Simulation summary

| crystal | symmetry | theory | result |
|---|---|---|---|
| Sb4S3Se3 | Pm, monoclinic | PET-MAD-S 1.6+D3(BJ) (machine-learned potential) | unit cell volume 522.4 Å³; number of formula units Z 2; volume per atom 26.12 Å³ |
| PbSiN2 | P3m1, trigonal | PBE+D3(BJ) | unit cell volume (4 atoms) 59.98 Å³ |
| Cu4Sr3O8 | P21/c, monoclinic | r2SCAN+U | cell volume 411.0 Å³; number of formula units Z 2; volume per atom 13.70 Å³ |
| Ge2SSe | Pmc21, orthorhombic | rev-vdW-DF2 | cell volume V 177.4 Å³; number of atoms in the cell 8; volume per atom 22.17 Å³ |
| Bi3Sn2Mo15 | P4/mmm, tetragonal | r2SCAN+rVV10 | volume of the conventional unit cell (Z = 1) 382.4 Å³ |
| Mn2NbZr | P4/mmm, tetragonal | rev-vdW-DF2 | volume of the conventional unit cell 59.92 Å³; number of atoms in the cell 4 |
| AuNi4Hf | F-43m, cubic | GGA-PBEsol | unit cell volume 303.8 Å³; number of atoms in the cell 24 |
| Sc4Sb2O | I4/mmm, tetragonal | MACE-MPA-0 (machine-learned potential) | conventional cell volume (14 atoms) 280.2 Å³; volume per atom 20.02 Å³ |
| BeLiSb | R3m, rhombohedral | r2SCAN+rVV10 | volume of the conventional unit cell (hexagonal axes) 453.3 Å³; number of formula units Z 9 |
| InAl2NP2 | P3m1 | GGA-PBE | unit cell volume 114.0 Å³; number of formula units Z 1; volume per atom 18.99 Å³ |
| C7Br5N | Pc, monoclinic | HSE06+D3 | unit cell volume (26 atoms) 588.3 Å³ |
| Ba2AlNbSe6 | P4/mmm | PET-OMat-S (machine-learned potential) | cell volume (10 atoms) 269.5 Å³ |